DFT (r2SCAN) gives Be<sub>3</sub>N<sub>3</sub>Sc in P6<sub>3</sub>/mmc, hexagonal a density of 3.33 g/cm³, an energy above competing phases of 87 meV/atom and a cohesive energy of 5.66 eV/atom.

r2SCAN+rVV10 gives BrI<sub>5</sub>In<sub>6</sub> in C2/m, monoclinic a field gradient Vzz (Br) of -4.94 ×10²¹ V/m², a field gradient's asymmetry (Br) of 0.33, a quadrupole coupling size (Br) of 36.9 MHz and a highest NQR line (Br) of 18.8 MHz.

PBEsol+DMFT gives CoNi<sub>2</sub>PtSi<sub>8</sub> in R-3m, rhombohedral (pressure: 6 GPa) a largest lasting moment of a d shell in the paramagnet of 0.000 μB, a largest instantaneous moment of a d shell of 1.270 μB and a mass enhancement of the quasiparticles of 1.017.

HSE06 + SOC predicts that the AlAsP (P fraction 0.1875)/AlAs interface, strained to GaAs (001) has an electron barrier from the first layer into the second of 0.090 eV, a hole barrier from the first layer into the second of -0.078 eV, a calculated first layer's gap of 1.959 eV and a calculated second layer's gap of 1.971 eV.

DFT (r2SCAN) predicts that GeNZr<sub>3</sub> in Cmcm, orthorhombic has a phonon-limited resistivity at 300 K of 37 μΩ cm.

vdW-DF2 predicts that CdF<sub>4</sub>H<sub>2</sub> in Fddd, orthorhombic has a mean electron mass of 0.49 m_e.

r2SCAN+U gives O<sub>6</sub>Ta<sub>2</sub>Ti in C2/m, monoclinic a mean electron mass of 1.30 m_e.

r2SCAN+U shifted to the HSE06 gap gives MgO<sub>10</sub>P<sub>2</sub>V<sub>2</sub> in C2, monoclinic a refractive index at 589 nm (at 15° from c) of 1.72, a refractive index at 589 nm (along b) of 1.73 and a refractive index at 589 nm (at 19° from a) of 1.84.

r2SCAN + SOC predicts that holes in Sr2ScGaO5 in Ima2 has a Seebeck coefficient at 900 K (doping 1e+18 per cm³) of 729 μV/K, a Seebeck coefficient at 900 K (doping 1e+19 per cm³) of 531 μV/K, a Seebeck coefficient at 900 K (doping 1e+20 per cm³) of 335 μV/K and a Seebeck coefficient at 900 K (doping 1e+21 per cm³) of 155 μV/K.

DFT (PBEsol) gives CCrN<sub>4</sub>Ti<sub>4</sub> in I4mm, tetragonal an energy of formation of -1.5 eV/atom.

G₀W₀@r2SCAN predicts that AuCs<sub>2</sub>I in Fm-3m, cubic (start: r²SCAN) has a least direct gap by G0W0 from r2SCAN of 5.08 eV and an excess of the least direct gap over the band gap by G0W0 from r2SCAN of 0.16 eV.

AM05 gives Se<sub>2</sub>Te<sub>5</sub>Zn<sub>7</sub> in C2/m, monoclinic a density of states within about 0.4 eV of the Fermi level of 0.192 states/eV per atom.

r2SCAN+rVV10 predicts that As<sub>3</sub>Ba<sub>2</sub>Cd<sub>2</sub> in C2/m, monoclinic has an electrons per atom (filled shells, Ba 5p) of 6.0, a band centre from the valence band top (filled shells, Ba 5p) of -13.56 eV, an electrons per atom (filled shells, Cd 4d) of 10, a band centre from the valence band top (filled shells, Cd 4d) of -8.98 eV, an electrons per atom (filled shells, As 4s) of 1.8 and a band centre from the valence band top (filled shells, As 4s) of -10.38 eV.

r2SCAN + SOC predicts that C<sub>2</sub>CaO<sub>6</sub>Zn in R-3, rhombohedral has a valence spin splitting of 0.00 meV, a valence spin splitting coefficient α of 0.00 eV Å, a conduction spin splitting of 0.00 meV and a conduction spin splitting coefficient α of 0.00 eV Å.

DFT (r2SCAN) predicts that CGe<sub>3</sub>Hf<sub>5</sub> in P6<sub>3</sub>/mcm, hexagonal has an energy of formation of -0.9 eV/atom.

r2SCAN+U gives CrMnO<sub>6</sub>W in P-1, triclinic a nearest neighbours (W–O) of 1.86 Å, a nearest neighbours (Mn–O) of 1.95 Å and a nearest neighbours (Cr–O) of 1.96 Å.